Calculated properties

r²SCAN gives Al2Ni3Fe3 (No. 47) a plasma frequency of 5.09 eV, a rms Fermi velocity of 4.17 ×10⁵ m/s, a resistivity times mean free path of 10.6 ×10⁻¹⁶ Ω m², a lowest plasma frequency of 4.73 eV, a highest plasma frequency of 5.27 eV and a resistivity times mean free path along best axis of 10.1 ×10⁻¹⁶ Ω m².
r²SCAN predicts that edenharterite PbTlAs3S6 has a bulk over shear modulus of 1.90, a longitudinal sound speed of 2.53 km/s, a transverse sound speed of 1.41 km/s, a mean sound speed of 1.57 km/s, a Debye temperature of 158 K and a minimum lattice thermal conductivity of 0.34 W/(m K).
r²SCAN+U predicts that CuPd3O6 (Cmmm) has a formation energy of -0.66 eV per atom.
r²SCAN gives P on Si's site next to interstitial O in β-Si3N4 (P63/m) (remark: the host may rearrange around P_Si–O_i(-3); the host may rearrange around O_i(-2)) a binding energy (positive if they attract) (P_Si(-1) + O_i(-2) → P_Si–O_i(-3)) of 0.09 eV.